{"formula": "PbPtO4", "sg": "P2/m", "xc": "GGA-PBEsol", "average of the 6 shortest interatomic distances from the Pb site [Å]": 2.200}